Simulation summary

Within DFT (LDA), Ga5Al3N3Sb3As2 in P3m1 is found to have a conventional cell volume of 310.8 Å³, a number of atoms in the cell of 16 and a volume per atom of 19.42 Å³.
BaP3 in C2/m, No. 12 was studied in DFT-r2SCAN, where its volume of the unit cell equals 427.2 Å³ and its number of formula units Z equals 4.
Within DFT-PBEsol, In4GaAs5 in Cm, No. 8 is found to have a unit cell volume of 543.8 Å³ and a number of atoms in the cell of 20.
LaOH in F-43m, No. 216 was studied in SevenNet-l3i5 (machine-learned potential), where its unit cell volume equals 184.0 Å³ and its number of formula units Z equals 4.
Within r2SCAN+D3(BJ), C6H4ClN3 in P-1, No. 2 is found to have a conventional cell volume of 291.3 Å³ and a number of formula units Z of 2.
Within r2SCAN+rVV10, InHf2S4 in P2/m is found to have a unit-cell volume of 168.4 Å³ and a number of formula units Z of 1.
MnMoBr6 in P312, No. 149 was studied in r2SCAN+U+rVV10, where its cell volume V (8 atoms) equals 222.7 Å³.
Within DFT-r2SCAN, Zn3STe2 in C222, No. 21 is found to have a unit cell volume (Z = 2) of 276.9 Å³.